Calculated properties

We ran r²SCAN on Pb₂OF₂ (space group Cmme, orthorhombic) and found that its formation energy from the elements is -1.99 eV per atom.
When intermetallic TiW₂ (space group P-3m1, trigonal) is calculated with r²SCAN, the mean atomic volume is 15.9 Å³/atom.
We ran SevenNet-0 (machine-learned potential) on Al3NP2 (space group P3m1) (remark: without LO-TO splitting) and found that its highest phonon wavenumber at q = 0 (without LO–TO splitting) is 656 cm^-1.
In the lab, InSe (rhombohedral, R3m) shows a density of 5.53 g/cm³. When InSe (indium monoselenide) (space group Iba2, orthorhombic) is calculated with vdW-DF3-opt2, the theoretical density is 5.67 g/cm3 and the energy relative to competing phases is 72 meV per atom.